Computed values

DFT (r2SCAN) gives CeFe2P2 [No. 139] a cell volume (10 atoms) of 148.9 Å³.
DFT (PBE) gives Ni3Cu [No. 65] a cell volume of 89.84 Å³ and a number of formula units Z of 2.
DFT (r2SCAN) gives Cu3WSe4 [No. 215] a cell volume of 178.5 Å³ and a number of formula units Z of 1.
hybrid DFT (HSE06) gives SbGaO2Se [No. 99] a cell volume (5 atoms) of 81.88 Å³.
hybrid DFT (HSE06) gives ordered Zn0.75Hg0.25S0.25Se0.5Te0.25 [No. 25] a cell volume (8 atoms) of 201.4 Å³.
MACE-MPA-0 (machine-learned potential) gives CsIn3Br4 [Cmmm] a cell volume of 657.5 Å³, a number of atoms in the cell of 16 and a volume per atom of 41.10 Å³.
MACE-MPA-0 (machine-learned potential) predicts that ordered Hg0.5Zn0.5S [No. 3] has a cell volume of 252.9 Å³ and a number of atoms in the cell of 12.
DFT (PBE) gives TiTaC2 [No. 123] a cell volume (4 atoms) of 42.91 Å³.